We ran r²SCAN on Y₂ZnAl (P4/mmm) and found that its unit cell volume (4 atoms) is 92.16 Å³ and its volume per atom is 23.04 Å³. When ScNi2Al (P63/mmc) is calculated with r²SCAN, the unit cell volume is 114.7 Å³ and the number of formula units Z is 2.